{"formula": "Ag₂CdSnSeS₃", "sg": "Cm", "xc": "r2SCAN+rVV10 shifted to the HSE06 gap", "refractive index at 589 nm for light polarized along b": 2.63, "n (λ = 589 nm, E at 8° to a)": 2.69, "refractive index approximately perpendicular to (001) at a wavelength of 589 nm": 2.92}
{"formula": "ScCoAl", "sg": "Pnma", "xc": "DFT-r2SCAN", "resistivity × MFP, worst axis [×10⁻¹⁶ Ω m²]": 26.7}
{"formula": "HfTi2Ta", "sg": "P4/mmm", "xc": "DFT-r2SCAN", "Hf 5d projected DOS at the Fermi level (states/eV per Hf atom)": 0.66, "Ti 3d projected DOS at the Fermi level (states/eV per Ti atom)": 0.84, "Ta 5d projected DOS at the Fermi level (states/eV per Ta atom)": 0.40}
{"formula": "Na₄Cr₂O₈·3H₂O", "sg": "Fdd2", "xc": "DFT-r2SCAN", "enthalpy of formation [eV per atom]": -1.67}
{"formula": "FePdP", "sg": "P4/nmm", "xc": "PET-OMat-S (machine-learned potential)", "bulk modulus K [GPa]": 175}
{"formula": "Mg₄Co", "sg": "I4/m", "xc": "HSE12s", "wavenumber of the lowest-lying optical phonon at the Brillouin zone centre (negative if imaginary) [cm⁻¹]": 158.0}
{"formula": "Rb₂K₂BeP₂", "sg": "R3̄m", "xc": "r2SCAN+rVV10", "conduction-band density-of-states effective mass [m0]": 0.32, "effective density of states in the conduction band at room temperature [cm^-3]": 4.6e+18, "CB1–CB2 separation [eV]": 1.66, "mh* [m0]": 2.7, "valence band DOS mass [m0]": 5.9, "effective density of states for holes at room temperature [cm^-3]": 3.6e+20}
{"formula": "La₄Sb₃F₃", "sg": "R3̄m", "xc": "r2SCAN+rVV10", "net spin moment [Bohr magnetons per atom]": 0.00}